Calculated properties

[DFT-r2SCAN] MnCo3P4 [Pm]: magnetic moment per formula unit = 0.53 μB